crystal	symmetry	functional	result
Hg3Pd2Cs	P6/mmm, No. 191	PBEsol	volume of the conventional unit cell 148.6 Å³; number of formula units Z 1
In3SbP2As2	Amm2, No. 38	PBEsol	volume of the conventional unit cell 446.5 Å³; number of atoms in the cell 16
PdRhBa2	P-3m1, No. 164	r2SCAN	volume of the conventional unit cell 119.8 Å³; number of atoms in the cell 4
TiZrTe4	P2/m, No. 10	r2SCAN+rVV10	volume of the conventional unit cell 174.7 Å³; number of formula units Z 1; volume per atom 29.11 Å³
Ag2S4O13	C2, No. 5	r2SCAN+rVV10	volume of the conventional unit cell 514.5 Å³; number of formula units Z 2
Hf2YbSrO6	Pmn21, No. 31	r2SCAN	volume of the conventional unit cell 263.8 Å³; number of formula units Z 2
Mg3BaO4	Cmmm, No. 65	vdW-DF-cx	volume of the conventional unit cell (Z = 2) 203.1 Å³
InCuS2	R-3m, No. 166	SevenNet-l3i5 (machine-learned potential)	volume of the conventional unit cell (hexagonal axes) 214.3 Å³; number of atoms in the cell 12
AlGaO3	Imma, No. 74	PBEsol	volume of the conventional unit cell 183.3 Å³; number of atoms in the cell 20
rock-salt SrO	Fm-3m	AM05	volume of the conventional unit cell 135.5 Å³; number of formula units Z 4
C14H12CoN4O5	C2/m, No. 12	r2SCAN+rVV10	volume of the conventional unit cell 1418 Å³; number of atoms in the cell 144
half-Heusler LuNiSb	F-43m	PET-OMAD-S (machine-learned potential)	volume of the conventional unit cell 238.6 Å³; number of formula units Z 4; volume per atom 19.89 Å³